We ran r²SCAN+U+rVV10 on Ni(NO3)2·2H2O (P2_1/c, no. 14) and found that its energy above hull is 0.0 meV/atom and its density is 2.68 g/cm³.

We ran RPBE on the (010) surface of Pd7RhS8 (Pm) (slab: large) and found that its adsorption energy of OH by RPBE is 1.13 eV, its adsorption energy of OOH by RPBE is 4.55 eV and its adsorption energy of OH less that of OOH by RPBE is -3.43 eV.

We ran r2SCAN meta-GGA on Al4In9La11 (Cmmm, no. 65) and found that its volume is 29.1 Å³/atom.

When Ni2Y2La (C2/c, no. 15) is calculated with r2SCAN meta-GGA, the states at the Fermi level per eV per atom of its element (La 5d) is 0.76, the states at the Fermi level per eV per atom of its element (La 4f) is 0.11, the states at the Fermi level per eV per atom of its element (Y 4d) is 0.84 and the states at the Fermi level per eV per atom of its element (Ni 3d) is 0.25.